DFT results

When CaFeOTe (Cmcm) is calculated with HSE06, the total magnetic moment per atom is 0.0 Bohr magnetons per atom.
We ran a fit to the RPA's screening (on r2SCAN's bands) on AsCd₂P₃Si₂ (C2) and found that its range-separation parameter of the model dielectric function is 1.24 Å⁻¹.
We ran r2SCAN+rVV10 on a Cd(0001)/scheelite-type CaWO₄(001) stack (remark: this method failed a lab check: a work of adhesion's change between two substrates) and found that its ideal work of separation (W_sep) is 0.370 J m-2, its work of adhesion (lesser of the work of separation and twice the metal surface energy) is 0.373 J m-2 and its θc is 101 degrees.
We ran r2SCAN+rVV10 on Be₈PoTe₉Zn₂ (Pm) and found that its B0 is 58 GPa.
We ran r2SCAN on Co₂Fe₃Y (P6/mmm) and found that its Y-4d N(EF) per eV per Y atom is 0.50, its Fe-3d N(EF) per eV per Fe atom is 0.45 and its Co-3d N(EF) per eV per Co atom is 0.48.
We ran r2SCAN+U on NaNp2F9 (Pnma) and found that its spin splitting between the valence band edges is 1.96 eV and its CBM offset between the two spin channels is 0.97 eV.
When a silicon atom occupying a carbon lattice site (SiC) in CHf₂Mg (R3m) (substituted fraction x = 1/7) is calculated with r2SCAN, the near-Fermi-level density of states (DOS, window half-width ≈ 0.4 eV) is 0.579 states/eV per atom.
When FeLa₂NZn (P4/mmm) is calculated with r2SCAN + spin-orbit coupling, the orbital magnetic moment of iron with spins along c is 0.057 μ_B.